Simulation summary

crystal & space group & method & result \\
\hline
HfV$_2$MoN$_4$ & P2/m & SevenNet-l3i5 (machine-learned potential) & conventional cell volume (Z = 1) 79.77 Å³ \\
ZnGeN$_2$ & P-6m2 & rev-vdW-DF2 & unit-cell volume 52.30 Å³; number of atoms in the cell 4; volume per atom 13.08 Å³ \\
CaPdGe$_2$ & Cmcm & PET-MAD-S 1.6 (machine-learned potential) & conventional cell volume (Z = 4) 301.2 Å³ \\
Ba$_2$CuZn & R3m & MACE-MPA-0 (machine-learned potential) & cell volume (hexagonal axes) 461.8 Å³; number of atoms in the cell 12 \\
Hf2AlSi2 & Immm & PET-OMat-S (machine-learned potential) & unit cell volume (10 atoms) 168.6 Å³ \\
zinc-blende SiGe & F-43m & MACE-MPA-0 (machine-learned potential) & volume of the conventional unit cell 173.6 Å³; number of atoms in the cell 8; volume per atom 21.70 Å³ \\
BeHg$_4$STe$_4$ & Imm2 & r2SCANh & unit cell volume (Z = 2) 605.0 Å³ \\
Y$_3$NiZn$_2$ & P2/m & HISS & unit cell volume (6 atoms) 129.8 Å³ \\